Computed values

Formula, Space group, Method, Theoretical E_gap [eV], experimental value
monoclinic FeNbO4, No. 12, hybrid DFT (HSE06), 3.67, "FeNbO4 (phase not stated): optical gap 2.05 eV (indirect, photoelectrolysis quantum efficiency)"